Formula, Symmetry, Functional, Result, measured
SnF4, "Cmmm, No. 65", HSE06 hybrid DFT, calculated least direct gap 5.78 eV; calculated band gap with spin-orbit coupling 5.77 eV; calculated least direct gap with spin-orbit coupling 5.79 eV, -
C11H20N2O2, Pc, HSE06 hybrid DFT, calculated least direct gap 6.02 eV; calculated band gap with spin-orbit coupling 6.02 eV, -
Al2S3, "Imm2, No. 44", r2SCAN meta-GGA, calculated least direct gap 2.46 eV, "Al2S3 (α, P61): band gap = 4.1 eV (300 K)"
W3MoSe4S4, P-6m2, HSE06 hybrid DFT, calculated least direct gap 1.27 eV; calculated band gap with spin-orbit coupling 0.97 eV; calculated least direct gap with spin-orbit coupling 0.97 eV, -